MgZn3Se3Te (Cm) / MACE-MPA-0 (machine-learned potential) / conventional cell volume: 417.8 Å³ / number of formula units Z: 2
CeCd3As3 (Cmcm) / r²SCAN+rVV10 / conventional cell volume (Z = 4): 717.6 Å³